Simulation summary

With r2SCAN, we obtain for cubic Zr₃Al₂N (zirconium aluminum nitride) (P4₁32) (remark: the magnetic order is undecided) a net magnetic moment of 0.55 μB/formula unit.
Calculations on CsNiRhCl6 (P-31m) with BEEF-vdW (remark: another spin order may be lower) yield a magnetic moment of 1.75 μB/formula unit.
Calculations on tetragonal Pd₄AgInSi (palladium silver indium silicide) (P4/mmm) with r2SCAN yield a total spin moment of 0.00 μB per formula unit.
With r2SCAN, we obtain for cubic PbGe₇ (lead germanide) (P4̄3m) a total magnetic moment of 0.00 μB per formula unit.
With PBE+U, we obtain for orthorhombic Sr₄Co₂O₇ (strontium cobalt oxide) (Cmce) (remark: another spin order may be lower) a magnetic moment of 4.00 μB per formula unit.
With r2SCAN+U, we obtain for tetragonal Ba₂GaMoO₆ (barium gallium molybdenum oxide) (I4/mmm) a total spin moment of 0.00 μB per formula unit.
With r2SCAN+U+rVV10, we obtain for tetragonal TiNb₂O₆ (titanium niobium oxide) (P4₂/mnm) a magnetic moment of 2.00 μB/formula unit.
With HSE06, we obtain for cubic cadmium pyrotantalate (Fd3̄m) a magnetic moment of 0.00 μB/formula unit.
With r2SCAN+rVV10, we obtain for monoclinic Na₃La₃Mo₂₀S₄₆ (sodium lanthanum molybdenum sulfide) (Pm) a net magnetic moment of 0.00 μB per formula unit.
Calculations on hexagonal Ti₃C₂As (P6₃/mmc) with PBEsol yield a magnetic moment of 0.00 μB/formula unit.
With PBEsol, we obtain for orthorhombic Ca-Mg-Pt compound CaMg₂Pt (Pnma) a total spin moment of 0.00 μB per formula unit.
With r2SCAN, we obtain for orthorhombic Ta-V-Ga compound TaVGa (Imma) a total spin moment of 0.00 μB per formula unit.
With r2SCAN, we obtain for TiMoC2 (R-3m) a total magnetic moment of 0.00 μB/formula unit.
Calculations on Cr4Pd (I4/mmm) with r2SCAN+rVV10 yield a net moment of 0.00 μB/formula unit.
Calculations on HfNb3C4 (C2/m) with r2SCAN yield a magnetic moment of 0.00 μB per formula unit.
With r2SCAN, we obtain for tetragonal Ba₃Cd₂Sc₂As₂O₅ (I4/mmm) a total spin moment of 0.00 μB/formula unit.